formula; symmetry; theory; formation enthalpy [eV atom⁻¹]
tetragonal Mn4Ti5V; P4/mmm, No. 123; r²SCAN; -0.08